orthorhombic TaNbIr in Fmmm, #69
functional: SevenNet-l3i5 (machine-learned potential)
incompressibility: 212 GPa

orthorhombic LaCu₂AsP in Cmmm, #65
functional: PET-OMat-S (machine-learned potential)
incompressibility: 89 GPa

bertrandite (Be₄Si₂O₇(OH)₂)
functional: revTPSS, Reuss's bound, as under hydrostatic pressure
incompressibility: 63 GPa
experiment: bulk modulus 70 GPa (bertrandite, single crystal, isothermal, static compression)

tetragonal ZrTiMn₂Cu₈Ga₄ in I4/mmm, #139
functional: PET-OMat-S (machine-learned potential)
incompressibility: 122 GPa

orthorhombic SrCa₂Te₃ in Immm, #71
functional: r²SCAN+rVV10
incompressibility: 40 GPa

BaGa2Te4 in P4/nbm
functional: r²SCAN+rVV10
incompressibility: 26 GPa

tetragonal SiB₂₀P₂₀ in I4₁md, #109
functional: r²SCAN
incompressibility: 167 GPa

tetragonal HfRu₅Al₄ in P4/mmm, #123
functional: r²SCAN
incompressibility: 216 GPa